formula, symmetry, method, result
Zr15O2, P-3, r²SCAN, unit-cell volume (Z = 1) 356.8 Å³
aluminum gallium tantalum oxide AlGaTa2O8, Cm, MACE-MPA-0 (machine-learned potential), volume of the conventional unit cell 301.2 Å³; number of formula units Z 2
Ba4Hf2C2O7, P4/mmm, r²SCAN, conventional cell volume (15 atoms) 261.3 Å³
AgZnTe2, I-42d, PBEsol, unit cell volume (Z = 4) 461.0 Å³
Ba5Ga2Ge, I4/mcm, r²SCAN, volume of the unit cell 1252 Å³; number of formula units Z 4
silicon dioxide, I-4, r2SCAN+D3(BJ)-ATM, volume of the conventional unit cell (24 atoms) 374.1 Å³
CuAu-ordered GaAlN2, P-4m2, PET-OMat-S+D3(BJ) (machine-learned potential), volume of the conventional unit cell 43.84 Å³; number of formula units Z 1
cadmium tin selenide CdSnSe2, P4/mmm, MS2, volume of the unit cell (4 atoms) 98.00 Å³; volume per atom 24.50 Å³
Tl2TeCl6, Fm-3m, PET-MAD-S 1.6 (machine-learned potential), cell volume V 1041 Å³; number of atoms in the cell 36
PtZn intermetallic, I41/amd, r²SCAN, unit cell volume (Z = 4) 115.5 Å³
Ca6Pt5Au intermetallic, Immm, r²SCAN, unit cell volume 509.9 Å³; number of atoms in the cell 24
GeC2N4, Pn-3m, PET-OMAD-S (machine-learned potential), cell volume V (14 atoms) 324.8 Å³